{"compound": "rhombohedral perovskite AlBiO₃", "method": "r²SCAN+rVV10", "unit cell volume (hexagonal axes) [Å³]": 329.4, "number of atoms in the cell": 30}
{"compound": "TaS2", "space_group": "P42/mnm", "method": "PET-OMAD-S (machine-learned potential)", "unit cell volume [Å³]": 117.0, "number of formula units Z": 2}
{"compound": "orthorhombic Zn₃La", "space_group": "#59", "method": "DFT-r2SCAN", "unit cell volume [Å³]": 166.0, "number of formula units Z": 2}
{"compound": "hexagonal Tc₃Cs₂Ge₃", "space_group": "#187", "method": "r²SCAN+rVV10", "unit cell volume (Z = 2) [Å³]": 443.0}
{"compound": "tetragonal HgAgCuSiTe₄", "space_group": "#82", "method": "OFR2", "unit cell volume [Å³]": 463.7, "number of atoms in the cell": 16}
{"compound": "CdHg3Sn2Si2P8", "space_group": "C2", "method": "DFT-r2SCAN", "unit cell volume [Å³]": 748.1, "number of formula units Z": 2, "volume per atom [Å³]": 23.38}
{"compound": "orthorhombic Co₅Eu", "space_group": "#62", "method": "DFT-r2SCAN", "unit cell volume [Å³]": 358.3, "number of formula units Z": 4}
{"compound": "HgZnTe2", "space_group": "P-4m2", "method": "DFT-HSE06", "unit cell volume [Å³]": 256.6, "number of formula units Z": 2}
{"compound": "SrCaHf2O6", "space_group": "P4/mmm", "method": "SevenNet-0 (machine-learned potential)", "unit cell volume [Å³]": 140.2, "number of atoms in the cell": 10, "volume per atom [Å³]": 14.02}
{"compound": "monoclinic Ga₁₁AuBa", "space_group": "#12", "method": "DFT-r2SCAN", "unit cell volume (26 atoms) [Å³]": 515.1}
{"compound": "LiSrBO3", "space_group": "P21/c", "method": "MS2", "unit cell volume [Å³]": 280.6, "number of atoms in the cell": 24}
{"compound": "trigonal YLi₃As₂", "space_group": "#164", "method": "r²SCAN+SOC", "unit cell volume (6 atoms) [Å³]": 104.7}
{"compound": "orthorhombic InPd₃Si₄", "space_group": "#44", "method": "DFT-r2SCAN", "unit cell volume (160 atoms) [Å³]": 2934}
{"compound": "tetragonal Pt₄Pd₄V", "space_group": "#139", "method": "DFT-r2SCAN", "unit cell volume (18 atoms) [Å³]": 266.4}
{"compound": "tetragonal Ag₂BaS₂", "space_group": "#141", "method": "PET-OMAD-S (machine-learned potential)", "unit cell volume [Å³]": 514.4, "number of formula units Z": 4}
{"compound": "Mn2Fe5Co", "space_group": "Amm2", "method": "DFT-PBEsol", "unit cell volume (16 atoms) [Å³]": 172.7}
{"compound": "trigonal InScN₂", "space_group": "#156", "method": "DFT-PBEsol", "unit cell volume (8 atoms) [Å³]": 117.4}
{"compound": "Li4RuMnO6", "space_group": "C2", "method": "PBE+U", "unit cell volume (Z = 2) [Å³]": 219.6}
{"compound": "cubic PtRh₆Mg₄As₆", "space_group": "#229", "method": "DFT-r2SCAN", "unit cell volume [Å³]": 536.5, "number of atoms in the cell": 34}
{"compound": "orthorhombic SiC (silicon carbide)", "space_group": "#40", "method": "DFT-PBE", "unit cell volume (16 atoms) [Å³]": 181.6, "volume per atom [Å³]": 11.35}
{"compound": "monoclinic CaCO₃ (calcium carbonate)", "space_group": "#12", "method": "r²SCAN+D3(BJ)", "unit cell volume [Å³]": 234.7, "number of formula units Z": 4, "volume per atom [Å³]": 11.73}
{"compound": "cubic Ru₄Cu₃O₁₂", "space_group": "#204", "method": "DFT-r2SCAN", "unit cell volume (38 atoms) [Å³]": 395.6}
{"compound": "tetragonal AuCsBr₃", "space_group": "#140", "method": "r²SCAN+rVV10", "unit cell volume [Å³]": 658.8, "number of atoms in the cell": 20}
{"compound": "rhombohedral GaCu₂Ca", "space_group": "#166", "method": "DFT-PBEsol", "unit cell volume (hexagonal axes) [Å³]": 222.0, "number of formula units Z": 3}
{"compound": "cubic cesium lead trifluoride", "method": "DFT-r2SCAN", "unit cell volume (Z = 1) [Å³]": 112.8}
{"compound": "Hf3Si5", "space_group": "P-62m", "method": "DFT-PBEsol", "unit cell volume [Å³]": 127.9, "number of formula units Z": 1}
{"compound": "orthorhombic MoTa", "space_group": "#74", "method": "DFT-r2SCAN", "unit cell volume (16 atoms) [Å³]": 266.6, "volume per atom [Å³]": 16.66}
{"compound": "hexagonal Ru₂CO", "space_group": "#187", "method": "MACE-MPA-0 (machine-learned potential)", "unit cell volume (8 atoms) [Å³]": 80.95, "volume per atom [Å³]": 10.12}
{"compound": "hexagonal Al₃AgCoPdHf₃", "space_group": "#174", "method": "DFT-r2SCAN", "unit cell volume [Å³]": 151.5, "number of formula units Z": 1}
{"compound": "α-cristobalite germania", "space_group": "#92", "method": "DFT-PBE", "unit cell volume (Z = 4) [Å³]": 189.5}
{"compound": "rhombohedral ZnHgS₂", "space_group": "#160", "method": "Stillinger-Weber (force field)", "unit cell volume (hexagonal axes) [Å³]": 535.9, "number of atoms in the cell": 24, "volume per atom [Å³]": 22.33}
{"compound": "trigonal ZrSrTeO₆", "space_group": "#149", "method": "DFT-r2SCAN", "unit cell volume (Z = 1) [Å³]": 133.9, "volume per atom [Å³]": 14.88}